First-principles data

Calculations on monoclinic MnPtSe$_2$S$_2$ in P2/m, no. 10 with PBE0-1/3 (remark: not the ground state) yield a magnetic moment per formula unit of 3.0 μB.
With DFT (r2SCAN), we obtain for cubic NaBa$_3$N in Pm$\bar{3}$m, no. 221 a magnetic moment per formula unit of 0.00 μB.